Computed values

crystal; functional; total magnetic moment [μB per formula unit]
wolframite WNiO₄; r²SCAN+U; 0.00